First-principles data

hexagonal Pt3 Ta1 in No. 187 / DFT-PBEsol / volume of the conventional unit cell 62.36 Å³ / number of atoms in the cell 4 / volume per atom 15.59 Å³
elpasolite Rb<sub>2</sub>KScF<sub>6</sub> in No. 225 / DFT-r2SCAN / volume of the conventional unit cell (Z = 4) 734.0 Å³
GeC in Ama2 / rev-vdW-DF2 / volume of the conventional unit cell 267.8 Å³ / number of atoms in the cell 16 / volume per atom 16.74 Å³
GaAlSe3 in Cc / SevenNet-0 (machine-learned potential) / volume of the conventional unit cell (20 atoms) 521.8 Å³
trigonal Bi2 Sb1 Te3 in No. 164 / r²SCAN+rVV10 / volume of the conventional unit cell (12 atoms) 408.4 Å³
trigonal Ca1 Co2 O6 in No. 162 / DFT-PBEsol / volume of the conventional unit cell (Z = 1) 99.99 Å³ / volume per atom 11.11 Å³
InGa3Sb4 in P-43m / DFT-PBE / volume of the conventional unit cell 253.0 Å³ / number of formula units Z 1
hexagonal Ga1 In1 Ti6 in No. 187 / DFT-HSE06 / volume of the conventional unit cell 136.1 Å³ / number of formula units Z 1
Ga6AlAs4Te4 in F-43m / r²SCAN+rVV10 / volume of the conventional unit cell (60 atoms) 1570 Å³
Li14Si3O13 in C2 / DFT-r2SCAN / volume of the conventional unit cell (60 atoms) 541.2 Å³
trigonal C2 Cs2 Pt1 in No. 164 / r²SCAN+rVV10 / volume of the conventional unit cell (Z = 1) 143.1 Å³ / volume per atom 28.63 Å³
tetragonal Hf1 O9 Sn3 Ti2 in No. 99 / DFT-PBE / volume of the conventional unit cell (15 atoms) 211.2 Å³
orthorhombic As2 Ga3 In1 P2 in No. 25 / DFT-HSE06 / volume of the conventional unit cell 182.8 Å³ / number of formula units Z 1
rhombohedral ordered Mg<sub>0.2</sub>Zn<sub>0.8</sub>S<sub>0.8</sub>Se<sub>0.2</sub> in No. 160 / DFT-r2SCAN / volume of the conventional unit cell (hexagonal axes, 30 atoms) 623.7 Å³
RhAuCd4 in P4/mmm / r²SCAN-L / volume of the conventional unit cell (Z = 1) 136.1 Å³ / volume per atom 22.69 Å³
SnTaO3F in Pc / r²SCAN+rVV10 / volume of the conventional unit cell 187.3 Å³ / number of formula units Z 2